With HSE06, we obtain for the (101) surface of MgZn2Te3 [Cc] (ending in MgZn2Te3 over MgZn2Te3, from the bulk band edges) a surface electron affinity of 3.27 eV.